First-principles data

Q: What does DFT-r2SCAN give for Na2Pd(NO2)4 (Pna21)?
A: The nearest neighbours (N–O) is 1.23 Å, the nearest neighbours (Pd–N) is 2.03 Å and the nearest neighbours (Na–O) is 2.38 Å.

Q: What does r2SCAN+rVV10 give for monoclinic RbNaTl2Cl4 (P2/m, monoclinic)?
A: The nearest neighbours (Na–Cl) is 2.92 Å, the nearest neighbours (Tl–Cl) is 3.12 Å and the nearest neighbours (Rb–Cl) is 3.14 Å.

Q: What does r2SCAN+rVV10 give for cubic Rb2HgSe (Fm-3m, cubic)?
A: The nearest neighbours (Rb–Hg) is 3.53 Å and the nearest neighbours (Rb–Se) is 3.53 Å.

Task: estimate the r2SCAN+rVV10 result for orthorhombic CsCuUSe3 (Cmcm, orthorhombic).
Answer: nearest neighbours (Cu–Se) 2.42 Å, nearest neighbours (U–Se) 2.82 Å and nearest neighbours (Cs–Se) 3.58 Å

Q: What does DFT-r2SCAN give for orthorhombic LaYNi2 (Pmc21, orthorhombic)?
A: The nearest neighbours (Ni–Ni) is 2.62 Å, the nearest neighbours (Y–Ni) is 2.82 Å and the nearest neighbours (La–Ni) is 2.88 Å.

Q: What does DFT-r2SCAN give for tetragonal VPd3 (I4/mmm, tetragonal)?
A: The nearest neighbours (V–Pd) is 2.71 Å and the nearest neighbours (Pd–Pd) is 2.73 Å.

Task: estimate the DFT-r2SCAN result for monoclinic Ca4NiZn (C2/c, monoclinic).
Answer: nearest neighbours (Ca–Ni) 2.93 Å and nearest neighbours (Ca–Zn) 3.15 Å

Q: What does r2SCAN+rVV10 give for rhombohedral CaEuTe2 (R-3m, rhombohedral)?
A: The nearest neighbours (Ca–Te) is 3.18 Å and the nearest neighbours (Eu–Te) is 3.25 Å.

Task: estimate the DFT-r2SCAN result for tetragonal MgInGa2 (P4/mmm, tetragonal).
Answer: nearest neighbours (In–Ga) 3.03 Å and nearest neighbours (Mg–Ga) 3.03 Å

Task: estimate the r2SCAN+U result for triclinic Ca2CrTa2O8 (P-1, triclinic).
Answer: nearest neighbours (Ta–O) 1.84 Å, nearest neighbours (Cr–O) 2.00 Å and nearest neighbours (Ca–O) 2.22 Å

Task: estimate the DFT-r2SCAN result for hexagonal SrHgSn (P63mc, hexagonal).
Answer: nearest neighbours (Hg–Sn) 2.92 Å and nearest neighbours (Sr–Hg) 3.32 Å

Q: What does DFT-r2SCAN give for Li8CuN3 (C2/m)?
A: The nearest neighbours (Cu–N) is 1.85 Å, the nearest neighbours (Li–N) is 1.88 Å and the nearest neighbours (Li–Li) is 2.09 Å.